{"compound": "TaNb2Mo", "space_group": "P4/mmm", "method": "r2SCAN", "remark": "metallic, and in good metals electrons carry most of the heat", "bulk over shear modulus": 4.42, "longitudinal sound speed [km/s]": 4.90, "transverse sound speed [km/s]": 2.04, "mean sound speed [km/s]": 2.31, "Debye temperature [K]": 266, "minimum lattice thermal conductivity [W/(m K)]": 0.75}
{"compound": "CsLa(SO4)2", "space_group": "P21/c", "method": "r2SCAN", "bulk over shear modulus": 1.85, "longitudinal sound speed [km/s]": 3.59, "transverse sound speed [km/s]": 2.01, "mean sound speed [km/s]": 2.24, "Debye temperature [K]": 266, "minimum lattice thermal conductivity [W/(m K)]": 0.67}
{"compound": "Rb2TeI6 (rubidium hexaiodotellurate)", "space_group": "Fm-3m, No. 225", "method": "r2SCAN+rVV10", "bulk over shear modulus": 2.09, "longitudinal sound speed [km/s]": 2.30, "transverse sound speed [km/s]": 1.25, "mean sound speed [km/s]": 1.39, "Debye temperature [K]": 118, "minimum lattice thermal conductivity [W/(m K)]": 0.22}
{"compound": "C20H18Fe3N4O18", "space_group": "P-1, No. 2", "method": "r2SCAN+rVV10", "bulk over shear modulus": 2.25, "longitudinal sound speed [km/s]": 5.58, "transverse sound speed [km/s]": 2.95, "mean sound speed [km/s]": 3.30, "Debye temperature [K]": 474, "minimum lattice thermal conductivity [W/(m K)]": 1.5}
{"compound": "TiTaMoRu", "space_group": "F-43m, No. 216", "method": "r2SCAN", "remark": "metallic, and in good metals electrons carry most of the heat", "bulk over shear modulus": 2.39, "longitudinal sound speed [km/s]": 5.64, "transverse sound speed [km/s]": 2.92, "mean sound speed [km/s]": 3.27, "Debye temperature [K]": 390, "minimum lattice thermal conductivity [W/(m K)]": 1.0}
{"compound": "Co2VIn", "space_group": "P4/mmm", "method": "r2SCAN", "remark": "metallic, and in good metals electrons carry most of the heat", "bulk over shear modulus": 1.81, "longitudinal sound speed [km/s]": 5.65, "transverse sound speed [km/s]": 3.18, "mean sound speed [km/s]": 3.54, "Debye temperature [K]": 442, "minimum lattice thermal conductivity [W/(m K)]": 1.2}
{"compound": "Pt2SnSe6", "space_group": "C2/m, No. 12", "method": "r2SCAN+rVV10", "bulk over shear modulus": 1.73, "longitudinal sound speed [km/s]": 3.09, "transverse sound speed [km/s]": 1.77, "mean sound speed [km/s]": 1.96, "Debye temperature [K]": 204, "minimum lattice thermal conductivity [W/(m K)]": 0.45}
{"compound": "Pt3Cu7", "space_group": "C2/m", "method": "r2SCAN", "remark": "metallic, and in good metals electrons carry most of the heat", "bulk over shear modulus": 3.22, "longitudinal sound speed [km/s]": 4.53, "transverse sound speed [km/s]": 2.12, "mean sound speed [km/s]": 2.39, "Debye temperature [K]": 304, "minimum lattice thermal conductivity [W/(m K)]": 0.90}
{"compound": "Fe3Co", "space_group": "Cmmm, No. 65", "method": "r2SCAN", "bulk over shear modulus": 1.97, "transverse sound speed [km/s]": 3.48, "mean sound speed [km/s]": 3.87, "Debye temperature [K]": 512, "minimum lattice thermal conductivity [W/(m K)]": 1.5}
{"compound": "PdInGe", "space_group": "F-43m, No. 216", "method": "r2SCAN", "remark": "metallic, and in good metals electrons carry most of the heat", "bulk over shear modulus": 4.55, "longitudinal sound speed [km/s]": 3.97, "transverse sound speed [km/s]": 1.63, "mean sound speed [km/s]": 1.85, "Debye temperature [K]": 203, "minimum lattice thermal conductivity [W/(m K)]": 0.55}
{"compound": "michenerite (BiPdTe)", "method": "r2SCAN+rVV10", "remark": "metallic, and in good metals electrons carry most of the heat", "bulk over shear modulus": 2.71, "longitudinal sound speed [km/s]": 3.60, "transverse sound speed [km/s]": 1.79, "mean sound speed [km/s]": 2.01, "Debye temperature [K]": 205, "minimum lattice thermal conductivity [W/(m K)]": 0.47}
{"compound": "Zr3FeRu2", "space_group": "P4/mmm, No. 123", "method": "r2SCAN", "remark": "metallic, and in good metals electrons carry most of the heat", "bulk over shear modulus": 2.16, "longitudinal sound speed [km/s]": 5.64, "transverse sound speed [km/s]": 3.01, "mean sound speed [km/s]": 3.37, "Debye temperature [K]": 390, "minimum lattice thermal conductivity [W/(m K)]": 0.98}
{"compound": "Cr4GeAsN2", "space_group": "P-6m2, No. 187", "method": "r2SCAN", "remark": "metallic, and in good metals electrons carry most of the heat", "bulk over shear modulus": 1.73, "longitudinal sound speed [km/s]": 6.48, "transverse sound speed [km/s]": 3.70, "mean sound speed [km/s]": 4.11, "Debye temperature [K]": 535, "minimum lattice thermal conductivity [W/(m K)]": 1.5}
{"compound": "LaPd6Te2", "space_group": "I4mm, No. 107", "method": "r2SCAN", "remark": "metallic, and in good metals electrons carry most of the heat", "bulk over shear modulus": 3.96, "longitudinal sound speed [km/s]": 3.63, "transverse sound speed [km/s]": 1.58, "mean sound speed [km/s]": 1.78, "Debye temperature [K]": 195, "minimum lattice thermal conductivity [W/(m K)]": 0.51}
{"compound": "Tb (terbium)", "space_group": "P63/mmc, No. 194", "method": "r2SCAN", "remark": "metallic, and in good metals electrons carry most of the heat", "bulk over shear modulus": 1.53, "longitudinal sound speed [km/s]": 2.98, "transverse sound speed [km/s]": 1.76, "mean sound speed [km/s]": 1.95, "Debye temperature [K]": 183, "minimum lattice thermal conductivity [W/(m K)]": 0.36, "lab value": "Tb (hcp, P63/mmc): longitudinal speed of sound = 2920 m/s, or 2.92 km/s; Tb (α′, Cmcm): Debye temperature = 177 K (from elastic constants, at 0 K)"}
{"compound": "La3Ni2Pt7", "space_group": "R-3m, No. 166", "method": "r2SCAN", "remark": "metallic, and in good metals electrons carry most of the heat", "bulk over shear modulus": 2.63, "longitudinal sound speed [km/s]": 4.15, "transverse sound speed [km/s]": 2.08, "mean sound speed [km/s]": 2.34, "Debye temperature [K]": 263, "minimum lattice thermal conductivity [W/(m K)]": 0.66}